Computed values

r2SCAN+rVV10 predicts that Mg2CdZnS4 (space group P4/mmm) has a cell volume V of 143.3 Å³ and a number of atoms in the cell of 8. r2SCAN+rVV10 predicts that AgAsPPr (space group P21/m) has a cell volume V of 343.0 Å³, a number of atoms in the cell of 16 and a volume per atom of 21.44 Å³. r²SCAN gives RuSi3Sr (space group I4mm) a cell volume V (Z = 2) of 181.5 Å³. r2SCAN-L predicts that P2ReV (space group P-3m1) has a cell volume V of 54.78 Å³ and a number of formula units Z of 1. EAM (force field) gives B11 TiAg (space group P4/nmm) a cell volume V of 70.80 Å³ and a number of formula units Z of 2. r²SCAN predicts that Tb2CoGa8 (space group P4/mmm) has a cell volume V (Z = 1) of 195.0 Å³. GGA-PBEsol gives SnGe4C (space group P3m1) a cell volume V of 125.5 Å³ and a number of atoms in the cell of 6. GGA-PBEsol predicts that Al3LaMg2 (space group P6/mmm) has a cell volume V (Z = 1) of 129.0 Å³.